1. Mo0.59Ta0.29Ni0.12 amorphous alloy: r2SCAN meta-GGA (remark: a learned potential made the glass; some cells are partly ordered; this method failed its lab check) total thermal conductivity κ_tot at 100 K 2.54 W/m·K, total thermal conductivity κ_tot at 150 K 3.65 W/m·K, total thermal conductivity κ_tot at 200 K 4.72 W/m·K, total thermal conductivity κ_tot at 250 K 5.76 W/m·K, total thermal conductivity κ_tot at 400 K 8.89 W/m·K, total thermal conductivity κ_tot at 500 K 11.0 W/m·K
2. Zr0.74Ir0.26 amorphous alloy: r2SCAN meta-GGA (remark: a learned potential made the glass; this method failed its lab check) total thermal conductivity κ_tot at 600 K 9.77 W/m·K
3. Ni0.67Ca0.16P0.12W0.05 amorphous alloy: r2SCAN meta-GGA (remark: a learned potential made the glass; this method failed its lab check) total thermal conductivity κ_tot at 600 K 8.61 W/m·K
4. Mo0.72Ti0.16Ta0.12 amorphous alloy: r2SCAN meta-GGA (remark: a learned potential made the glass; some cells are partly ordered; this method failed its lab check) total thermal conductivity κ_tot at 600 K 13.3 W/m·K
5. Cu0.25Nb0.188Ni0.188Ti0.188Zr0.188 amorphous alloy: r2SCAN meta-GGA (remark: a learned potential made the glass; this method failed its lab check) total thermal conductivity κ_tot at 600 K 10.2 W/m·K
6. Cu0.31Zr0.27Zn0.26Si0.16 amorphous alloy: r2SCAN meta-GGA (remark: a learned potential made the glass; some cells are partly ordered; this method failed its lab check) total thermal conductivity κ_tot at 600 K 7.97 W/m·K